Q: What does GFN1-xTB (tight binding) give for orthorhombic indium gallium aluminum nitride In<sub>2</sub>GaAlN<sub>4</sub> [Amm2]?
A: The conventional cell volume is 234.9 Å³, the number of atoms in the cell is 16 and the volume per atom is 14.68 Å³.

Q: What does PBEsol, at 300 K with vibrations, on the crystal relaxed again in that give for chalcopyrite copper gallium telluride [I-42d]?
A: The cell volume V (Z = 4) is 432.0 Å³.

Q: What does AM05 give for cubic trimanganese silicide [Pm-3n]?
A: The unit cell volume (Z = 2) is 84.35 Å³ and the volume per atom is 10.54 Å³.

Q: What does PBE give for face-centered cubic rhodium metal?
A: The unit cell volume is 56.64 Å³, the number of atoms in the cell is 4 and the volume per atom is 14.16 Å³.

Task: estimate the HSE06 result for Mg3Ga2SnO8 [P2/m].
Answer: cell volume 155.4 Å³, number of formula units Z 1 and volume per atom 11.10 Å³

Q: What does r²SCAN give for hexagonal La<sub>3</sub>CuAl<sub>5</sub> intermetallic [P-62m]?
A: The unit cell volume is 216.8 Å³, the number of formula units Z is 1 and the volume per atom is 24.09 Å³.

Task: estimate the PET-OMAD-S (machine-learned potential) result for hcp scandium.
Answer: unit cell volume 47.26 Å³ and number of atoms in the cell 2

Q: What does r²SCAN give for rhombohedral iron gallium carbide Fe<sub>3</sub>GaC [R-3m]?
A: The cell volume (hexagonal axes) is 169.2 Å³ and the number of formula units Z is 3.

Q: What does LDA give for trigonal BaPb<sub>2</sub>Bi<sub>2</sub> intermetallic [P-3m1]?
A: The unit cell volume (Z = 1) is 182.7 Å³.

Task: estimate the r2SCAN+U result for monoclinic calcium pyrovanadate [C2/m].
Answer: cell volume (22 atoms) 323.6 Å³

Q: What does MACE-MPA-0 (machine-learned potential) give for rhombohedral barium nickel bismuth oxide BaNi<sub>2</sub>Bi<sub>2</sub>O<sub>8</sub> [R-3] (remark: doubtful: it relaxed to a cell whose proportions differ from the given one's by over 8%)?
A: The unit cell volume (hexagonal axes, 39 atoms) is 625.9 Å³ and the volume per atom is 16.05 Å³.

Q: What does r²SCAN give for γ-CuI [F-43m]?
A: The volume of the conventional unit cell is 218.6 Å³ and the number of formula units Z is 4.

Task: estimate the PBEsol result for KF [Fm-3m].
Answer: unit cell volume (8 atoms) 148.9 Å³

Q: What does PET-OMAD-S (machine-learned potential) give for orthorhombic TlPSSe<sub>2</sub> [Immm]?
A: The unit-cell volume (20 atoms) is 509.5 Å³.

Task: estimate the r²SCAN result for orthorhombic Hg<sub>3</sub>SeTe<sub>2</sub> [Pmm2].
Answer: conventional cell volume (Z = 2) 401.4 Å³ and volume per atom 33.45 Å³

Task: estimate the PET-OMat-S (machine-learned potential) result for hexagonal nickel(II) selenide [P6<sub>3</sub>/mmc].
Answer: unit cell volume 61.57 Å³ and number of atoms in the cell 4

Q: What does PBEsol give for trigonal yttrium gallium nitride YGaN<sub>2</sub> [P3m1]?
A: The unit cell volume (Z = 1) is 58.45 Å³.

Q: What does r²SCAN give for BiScS3 [R3m]?
A: The volume of the conventional unit cell (hexagonal axes, Z = 3) is 367.2 Å³ and the volume per atom is 24.48 Å³.

Task: estimate the r²SCAN result for orthorhombic LN [Ama2].
Answer: unit cell volume (20 atoms) 497.4 Å³

Task: estimate the r2SCAN+rVV10 result for orthorhombic KLi<sub>2</sub>Al<sub>3</sub>AsP<sub>3</sub> [Imm2].
Answer: cell volume V 399.4 Å³ and number of atoms in the cell 20

Task: estimate the PBEsol result for orthorhombic Rh<sub>2</sub>Sn intermetallic [Pnma].
Answer: unit-cell volume (12 atoms) 185.9 Å³

Q: What does r²SCAN give for Sr3MgFe2O9 [P-3m1]?
A: The cell volume V (Z = 1) is 169.3 Å³.

Q: What does PBEsol give for HfZr3NbN5 [Imm2]?
A: The unit-cell volume (20 atoms) is 228.6 Å³ and the volume per atom is 11.43 Å³.

Task: estimate the PBEsol+D3(BJ) result for tetragonal tin(IV) selenide [I-42d] (remark: doubtful: it relaxed to a cell whose proportions differ from the given one's by over 8%).
Answer: unit cell volume (Z = 4) 329.1 Å³

Q: What does PBE give for SnWO5 [Pmn21]?
A: The conventional cell volume (14 atoms) is 203.0 Å³.

Task: estimate the PET-OMAD-S+D3(BJ) (machine-learned potential) result for monoclinic C<sub>10</sub>H<sub>9</sub>BrClNO<sub>2</sub> [P2<sub>1</sub>].
Answer: cell volume 482.8 Å³ and number of formula units Z 2

Q: What does HSE06 give for Tl2HgSiSe4 [I-42m]?
A: The cell volume V (16 atoms) is 449.0 Å³.

Q: What does PBE give for ReB [P-6m2]?
A: The cell volume (2 atoms) is 21.38 Å³.

Task: estimate the PET-OMat-S (machine-learned potential) result for orthorhombic InGa<sub>2</sub>As<sub>2</sub>Sb [Imm2].
Answer: cell volume V (Z = 2) 332.1 Å³ and volume per atom 27.68 Å³

Task: estimate the r2SCAN+SOC result for ScGaAl [Pmma].
Answer: cell volume 106.8 Å³ and number of atoms in the cell 6

Q: What does r²SCAN give for antiperovskite K<sub>3</sub>OBr?
A: The volume of the conventional unit cell (Z = 1) is 139.8 Å³.

Q: What does PBEsol give for trigonal calcium aluminum carbide CaAl<sub>2</sub>C<sub>2</sub> [P-3m1]?
A: The volume of the conventional unit cell is 64.40 Å³, the number of atoms in the cell is 5 and the volume per atom is 12.88 Å³.